Simulation summary

We ran r2SCAN meta-GGA on Cl$_{\mathrm{i}}$ migration in indium phosphide InP (space group F$\bar{4}$3m) (zinc-blende, 1- charge state) and found that its 3D migration barrier is 0.90 eV.
When vacancy-mediated sulfur diffusion on the oxygen sublattice in GeO$_{2}$ (space group P3$_{1}$21) (α-quartz, neutral charge state) is calculated with r2SCAN meta-GGA (remark: The program warned of excitonic_instability at the lowest form or on the highest hop, so an electronic state may not be the lowest; At the highest saddle the closed shell isn't the lowest electronic state), the migration barrier E$_{m}$ in the [0 0 1] direction is 3.33 eV and the three-dimensional diffusion barrier (upper limit) is 3.75 eV.
When vacancy-mediated chlorine diffusion on the oxygen sublattice in aluminum oxide Al$_{2}$O$_{3}$ (space group C2/m) (θ-phase, 3+ charge state) is calculated with r2SCAN meta-GGA, the migration barrier E$_{m}$ in the [0 1 0] direction is 2.41 eV, the peak energy of the highest guest-atom jump is 1.83 eV, the upper-bound migration energy E$_{m}$ parallel to the (1 0 0) plane is 2.91 eV and the three-dimensional diffusion barrier (upper limit) is 4.02 eV.
We ran CCSD(T) embedded in RPA+ on Be$_{\mathrm{i}}$ migration in BAs (zinc-blende, 2+ charge state) (remark: The region's orbitals weren't clearly set apart from the rest in both structures, so the two regions may not be alike; The program warned of embedding_orbital_count_uncertain; this method missed its lab check) and found that its 3D migration barrier is 1.20 eV.
We ran HSE06 on a learned potential's paths on Zn$_{\mathrm{i}}$ migration in barium zinc antimonide Ba$_{2}$ZnSb$_{2}$ (space group Ibam) (ion charge: 2, path: the easiest) and found that its migration barrier is 0.88 eV.
We ran r2SCAN on a learned potential's paths on silver diffusion via vacancies in K$_{2}$Ag$_{2}$GeS$_{4}$ (space group Fddd) (ion charge: 1, path: the easiest) and found that its migration barrier is 0.90 eV.
When vacancy-mediated silicon diffusion on the aluminum sublattice in aluminum arsenide AlAs (zinc-blende, 2- charge state) is calculated with CCSD(T) embedded in RPA+ (remark: this method missed its lab check), the 3D migration barrier is 2.40 eV.
We ran r2SCAN meta-GGA on Au$_{\mathrm{i}}$ migration in copper oxide Cu$_{2}$O (space group Pn$\bar{3}$m) (cuprite, 1+ charge state) (remark: The lowest form's or the saddle's largest moves, in the smaller cell and then in HSE06, add up to over 0.8 Å, so HSE06's value is less sure) and found that its 3D migration barrier is 0.36 eV.
When carbon diffusion via vacancies in zirconium cobalt carbide Zr$_{3}$CoC (space group Cmcm) (path: the easiest) is calculated with r2SCAN on a learned potential's paths, the migration barrier is 2.47 eV.
When O$_{\mathrm{i}}$ migration in CaFe2O4-type BaLa$_{2}$O$_{4}$ (ion charge: -2, path: the easiest) is calculated with HSE06 on a learned potential's paths, the migration barrier is 0.91 eV.
When Mn migration by the interstitial mechanism in GaP (zinc-blende, charge +2, unpaired electrons: 5) is calculated with r2SCAN meta-GGA, the 3D migration barrier is 0.92 eV.
We ran RPA+ on r2SCAN's orbitals on Ar$_{\mathrm{i}}$ migration in tin oxide SnO$_{2}$ (rutile, neutral charge state) (remark: this method missed its lab check) and found that its activation energy for migration along [0 0 1] is 0.21 eV.